Within r²SCAN+U, Ca3O12Si3V2 [P-1] is found to have a rms displacement at 298 K (Ca, a) of 0.074 Å, a rms displacement at 298 K (Ca, b) of 0.074 Å, a rms displacement at 298 K (Ca, c) of 0.074 Å, a rms displacement at 298 K (V, a) of 0.058 Å, a rms displacement at 298 K (V, b) of 0.057 Å and a rms displacement at 298 K (V, c) of 0.057 Å.

CoU2O6 [P321] was studied in r²SCAN+U, where its rms displacement at 298 K (Co, c) equals 0.089 Å, its rms displacement at 298 K (Co, perpendicular to c) equals 0.071 Å, its rms displacement at 298 K (U, c) equals 0.057 Å, its rms displacement at 298 K (U, perpendicular to c) equals 0.062 Å, its rms displacement at 298 K (O, c) equals 0.090 Å and its rms displacement at 298 K (O, perpendicular to c) equals 0.088 Å.

Within DFT (r2SCAN), S5Y2Zr [Pnma] is found to have a rms displacement at 298 K (S, a) of 0.084 Å, a rms displacement at 298 K (S, b) of 0.082 Å and a rms displacement at 298 K (S, c) of 0.079 Å.

Within r²SCAN+U, BaCo2O8P2 [R-3] is found to have a rms displacement at 298 K (O, c) of 0.097 Å and a rms displacement at 298 K (O, perpendicular to c) of 0.083 Å.

Within r²SCAN+rVV10, Ba3Cu2Rb2S10Sb2 [C2/m] is found to have a rms displacement at 298 K (S, a) of 0.142 Å, a rms displacement at 298 K (S, b) of 0.116 Å and a rms displacement at 298 K (S, c) of 0.120 Å.

Within r²SCAN+U, CrFeMgO4 [P4122] is found to have a rms displacement at 298 K (O, c) of 0.069 Å and a rms displacement at 298 K (O, perpendicular to c) of 0.069 Å.

NaO8Ta3 [Ibam] was studied in DFT (r2SCAN), where its rms displacement at 298 K (O, a) equals 0.077 Å, its rms displacement at 298 K (O, b) equals 0.080 Å and its rms displacement at 298 K (O, c) equals 0.077 Å.

GdMnGe2O7 [Cmme] was studied in r²SCAN+U, where its rms displacement at 298 K (Ge, a) equals 0.069 Å, its rms displacement at 298 K (Ge, b) equals 0.068 Å, its rms displacement at 298 K (Ge, c) equals 0.058 Å, its rms displacement at 298 K (O, a) equals 0.085 Å, its rms displacement at 298 K (O, b) equals 0.074 Å and its rms displacement at 298 K (O, c) equals 0.077 Å.

Au2GaNiO6 [C2/c] was studied in r²SCAN+U, where its rms displacement at 298 K (Ga, a) equals 0.067 Å, its rms displacement at 298 K (Ga, b) equals 0.072 Å, its rms displacement at 298 K (Ga, c) equals 0.073 Å, its rms displacement at 298 K (O, a) equals 0.070 Å, its rms displacement at 298 K (O, b) equals 0.073 Å and its rms displacement at 298 K (O, c) equals 0.090 Å.

BeCdGe2P4 [I-4] was studied in DFT (r2SCAN), where its rms displacement at 298 K (Be, c) equals 0.095 Å, its rms displacement at 298 K (Be, perpendicular to c) equals 0.096 Å, its rms displacement at 298 K (Cd, c) equals 0.099 Å, its rms displacement at 298 K (Cd, perpendicular to c) equals 0.097 Å, its rms displacement at 298 K (Ge, c) equals 0.077 Å and its rms displacement at 298 K (Ge, perpendicular to c) equals 0.080 Å.

Cs2Ge3O9Ti [P63/m] was studied in DFT (r2SCAN), where its rms displacement at 298 K (O, c) equals 0.118 Å and its rms displacement at 298 K (O, perpendicular to c) equals 0.105 Å.

Within DFT (r2SCAN), Al2Ca2O5 [Fmmm] is found to have a rms displacement at 298 K (Ca, a) of 0.081 Å, a rms displacement at 298 K (Ca, b) of 0.082 Å, a rms displacement at 298 K (Ca, c) of 0.065 Å, a rms displacement at 298 K (Al, a) of 0.062 Å, a rms displacement at 298 K (Al, b) of 0.066 Å and a rms displacement at 298 K (Al, c) of 0.082 Å.

CaV2O4 [Fddd] was studied in r²SCAN+U, where its rms displacement at 298 K (O, a) equals 0.083 Å, its rms displacement at 298 K (O, b) equals 0.080 Å and its rms displacement at 298 K (O, c) equals 0.080 Å.

Within DFT (r2SCAN), cubanite (CuFe2S3) is found to have a rms displacement at 298 K (Cu, a) of 0.115 Å, a rms displacement at 298 K (Cu, b) of 0.125 Å, a rms displacement at 298 K (Cu, c) of 0.121 Å, a rms displacement at 298 K (Fe, a) of 0.104 Å, a rms displacement at 298 K (Fe, b) of 0.100 Å and a rms displacement at 298 K (Fe, c) of 0.098 Å.

Within DFT (r2SCAN), CrGaO8Pt2 [Cmmm] is found to have a rms displacement at 298 K (Pt, a) of 0.052 Å, a rms displacement at 298 K (Pt, b) of 0.045 Å, a rms displacement at 298 K (Pt, c) of 0.041 Å, a rms displacement at 298 K (Ga, a) of 0.072 Å, a rms displacement at 298 K (Ga, b) of 0.057 Å and a rms displacement at 298 K (Ga, c) of 0.055 Å.

brownmillerite Ca2Fe2O5 was studied in r²SCAN+U, where its rms displacement at 298 K (O, a) equals 0.093 Å, its rms displacement at 298 K (O, b) equals 0.085 Å and its rms displacement at 298 K (O, c) equals 0.084 Å.